Simulation summary

bcc Mo, Rh_Mo center, 1 in 32
functional: MACE-MPA-0 (machine-learned potential)
substitution energy E_sub: 0.69 eV

K3ZnF6 [I4/m, no. 87], Sr_K center (8-fold site), 1 in 9
functional: r²SCAN
substitution energy E_sub: -5.88 eV

Na3CrCl6 [P-31c], Se substituting for Cl, 1 in 24
functional: r²SCAN
remark: doubtful
substitution energy E_sub: 2.77 eV

Ag2SnSe3 [Fdd2], Mn substituting for Ag (site 1 of 3), 1 in 8
functional: PET-OMat-S (machine-learned potential)
substitution energy E_sub: -0.19 eV

Co3Sn7 [Im-3m, no. 229], Ga_Sn center (7-fold site), 1 in 28
functional: DFT-LDA
remark: doubtful: it includes the strain energy of another functional's geometry
substitution energy E_sub: -0.47 eV

Ti8GaC4 [C2/m, no. 12], Mn_Ti center (site 2 of 2), 1 in 16
functional: GGA-PBEsol
remark: doubtful: it relaxed to a cell whose proportions differ from the given one's by over 8%
substitution energy E_sub: 1.33 eV

Ta7Mo [P4/mmm, no. 123], Hf_Mo center, 1 in 4
functional: HSE
substitution energy E_sub: 0.59 eV

Ca2IrAgC [P4/mmm, no. 123], Pb_Ag center, 1 in 6
functional: r²SCAN
substitution energy E_sub: -0.54 eV

AlB2-type TiB2, Sn_Ti center, 1 in 8
functional: r²SCAN
substitution energy E_sub: 7.93 eV

RhTeBr [P3m1], Mn substituting for Rh, 1 in 9
functional: GGA-PBEsol
remark: doubtful: it includes the strain energy of another functional's geometry
substitution energy E_sub: 0.03 eV

YHBrI [P-6m2, no. 187], La_Y center (site 2 of 2), 1 in 8
functional: PET-OMat-S+D3(BJ) (machine-learned potential)
substitution energy E_sub: -0.07 eV

Sr2CuGa [R3m, no. 160], Ca_Sr center (site 1 of 2), 1 in 14
functional: GGA-PBEsol
substitution energy E_sub: -0.03 eV